At the r2SCAN+D3(BJ) level, HfZr2S6 (space group C2/m) shows a mean distance from Zr to its 6 nearest neighbours of 2.562 Å.